First-principles data

AgHfVO5 (space group No. 15)
functional: GW (G0W0@r²SCAN)
computed band gap: 4.1 eV